According to r²SCAN+rVV10, ZnHf4S8 (F-43m, #216) has a width of the hyperbolic range of photon energy of 0.00 eV, a chroma C* of 15, a lightness L* of 52, a redness a* of -2, a yellowness b* of -15 and a least plasma energy over polarisations of 3.28 eV. According to r²SCAN shifted to the HSE06 gap + spin-orbit coupling, Sr2BiTaO6 (C2/m, #12) has an onset of direct absorption at 1 per μm of 3.06 eV, a calculated onset above band gap of 0.21 eV, an onset of direct absorption at 10 per μm of 3.45 eV, a direct absorption at 589 nm of 0.00 per μm and an efficiency of an ideal solar cell 0.5 μm thick by direct absorption of 3.7 %. At the r²SCAN + spin-orbit coupling level, AgIn3As2S2 (P-4m2, #115) shows a valence spin splitting of 2 meV, a valence spin splitting coefficient α of 0.43 eV Å, a conduction spin splitting of 2 meV and a conduction spin splitting coefficient α of 0.48 eV Å. According to r²SCAN+rVV10, CsLiHgS2 (Cmme) has a nearest neighbours (Hg–S) of 2.33 Å, a nearest neighbours (Li–S) of 2.51 Å and a nearest neighbours (Cs–S) of 3.55 Å. At the r²SCAN+U level, Ag2PbPuBr8 (P-1, #2) shows a net magnetic moment of 0.33 μB per atom. According to r²SCAN+D3(BJ), CAsO3 (R-3m, #166) has a lowest optical phonon at the zone centre (negative if imaginary) of -290.0 cm⁻¹. At the r2SCAN meta-GGA level, AgAu6In (Amm2) shows a unscreened plasma energy of free electrons of 7.47 eV, a plasmonic quality −ε1/ε2 at 633 nm of 1.7, a sunlight absorbed by an opaque piece of 20 %, a daylight through a 10 nm film of 42 %, a width of hyperbolic range of 0.00 eV and a mean interband ε2 from 800 to 2500 nm of 25. According to r²SCAN with HSE06 band edges, Al(Sn) in BiSnSbO6 (P312, #149) (defect formation energy minimized over growth conditions) (remark: further charges may be stable) has a formation energy with Fermi level at valence band top (charge +1) of 2.38 eV, a formation energy with Fermi level at valence band top (charge 0) of 1.44 eV and a formation energy with Fermi level at valence band top (charge -1) of 1.70 eV. According to HSE06 hybrid DFT, B(i) in amorphous ZrSiO4 (remark: this method missed its lab check; a learned potential made the glass) has a standard deviation over sites of the vertical level above valence band (charge +2 to +3) of 0.84 eV and a standard deviation over sites of the vertical level above valence band (charge +1 to +2) of 0.39 eV. At the r²SCAN+rVV10 level, K3TaTe2S2 (Fmm2, #42) shows an electron mass (along b) of 0.61 m_e, an electron mass (along a) of 1.6 m_e and an electron mass (along c) of 2.6 m_e. According to HSE06 hybrid DFT, a C(Si)-Cu(i) pair in alpha-quartz SiO2 (remark: the host may rearrange around C_Si–Cu_i(-1); C_Si–Cu_i can rearrange into a lower defect; the host may rearrange around Cu_i(-1)) has a binding energy (positive if they attract) (C_Si(0) + Cu_i(-1) → C_Si–Cu_i(-1)) of 1.84 eV. At the r2SCAN meta-GGA level, ZnSnSi4O10 (P4/ncc, #130) shows a formation energy of -2.56 eV per atom. According to HSE06 hybrid DFT, Pt(i) in MgO (remark: further charges may be stable) has an emission width at 300 K (electron capture at charge +1) of 0.79 eV. At the r2SCAN meta-GGA level, Mg3Ni7B2 (R-3m, #166) shows an elastic constant (C11) of 243 GPa, an elastic constant (C12) of 91.7 GPa, an elastic constant (C13) of 89.4 GPa, an elastic constant (C33) of 291 GPa, an elastic constant (C44) of 57.0 GPa and an elastic constant (C14) of 3.6 GPa. At the r2SCAN meta-GGA level, NbAuIn2 (P4/mmm, #123) shows a calculated band gap of 0.00 eV. At the r2SCAN meta-GGA level, Y3SeO7 (C222_1, #20) shows a reflectance (450 nm) of 15 %, a reflectance (550 nm) of 15 %, a reflectance (633 nm) of 14 % and a reflectance (650 nm) of 14 %. According to r²SCAN+U, MnTe6O13 (R-3, #148) has a mean Bader basin volume (Mn) of 10.0 Å³, a mean Bader basin volume (Te) of 17.0 Å³ and a mean Bader basin volume (O) of 14.2 Å³. According to HSE06 + spin-orbit coupling, MgTiN2 (R-3m, #166) has a undoped Seebeck coefficient with scattering by density of states (900 K) of -15 μV/K. At the r2SCAN meta-GGA level, LuFe4Al8 (I4/mmm, #139) shows a nearest neighbours (Fe–Fe) of 2.49 Å, a nearest neighbours (Fe–Al) of 2.51 Å and a nearest neighbours (Lu–Al) of 2.94 Å. At the r2SCAN meta-GGA level, Rh2Pt9Ag (P4/mmm) shows a states at Fermi level with spin-orbit coupling of 1.43 per eV per atom. At the r2SCAN meta-GGA level, NaZnPO4 (P2_1/c, #14) shows a static dielectric constant of 5.3. According to r2SCAN meta-GGA, Y3ScRh4 (P4/mmm) has a permittivity at 633 nm (ε1) of -4.6 and a permittivity at 633 nm (ε2) of 9.4. According to r2SCAN meta-GGA, Hf6MnGe2 (P-62m, #189) has a site moments (Mn) of 2.52 μB. According to r2SCAN meta-GGA, Chevrel-phase ThMo6S8 has a bulk modulus of 107 GPa.